Calculated properties

Q: What does PW91 give for Cu?
A: The density of states within about 0.2 eV of the Fermi energy is 0.303 states/eV per atom, the average Fermi velocity is 10.98 10⁵ m/s, the intraband plasma frequency ωp (isotropic average) is 8.951 eV and the direction-averaged resistivity scaling figure of merit (ρ0λ) is 6.779 10⁻¹⁶ Ω m².
In experiments on Cu (Fm-3m), the plasma energy is 9.3 eV (bulk).